When Ba₃AgSi₅ (P6̄2m, #189) is calculated with r2SCAN meta-GGA, the total spin moment is 0.00 μB per formula unit.
We ran r²SCAN+U on BaCo₃O₆ (C2/m, #12) and found that its total spin moment is 0.00 μB per formula unit.